DFT results

| Compound | Symmetry | Theory | Result |
|---|---|---|---|
| YbHg3 | P63/mmc | r²SCAN | average on-site IFC (Yb) 53 N/m; average on-site IFC (Hg) 41 N/m |
| cubic YOF | F$\bar{4}$3m, cubic | r²SCAN | average on-site IFC (Y) 224 N/m; average on-site IFC (O) 155 N/m; average on-site IFC (F) 133 N/m |
| Mg$_2$PSe | R3m, rhombohedral | r²SCAN | average on-site IFC (Mg) 74 N/m; average on-site IFC (P) 130 N/m; average on-site IFC (Se) 76 N/m |